First-principles data

platinum vanadium telluride (PtVTe$_2$) [P2$_1$/c, #14] was studied in r2SCAN+rVV10, where its EFG asymmetry parameter η at the V site equals 0.98, its magnitude of the V quadrupole coupling constant equals 2.26 MHz and its highest-frequency V NQR line equals 0.435 MHz.
Within r2SCAN meta-GGA, the Hf-Ni-Pt compound Hf$_2$Ni$_6$Pt [C2/m, #12] is found to have an EFG asymmetry parameter η at the Hf site of 0.87.
palladium hafnium fluoride (PdHfF$_6$) [Fm$\bar{3}$m, #225] was studied in r2SCAN meta-GGA, where its EFG asymmetry parameter η at the F site equals 0.00.
potassium protactinium tantalum oxide (K$_4$PaTa$_3$O$_{12}$) [Im$\bar{3}$m, #229] was studied in r2SCAN meta-GGA, where its EFG asymmetry parameter η at the Ta site equals 0.00, its magnitude of the Ta quadrupole coupling constant equals 2013 MHz and its highest-frequency Ta NQR line equals 431 MHz.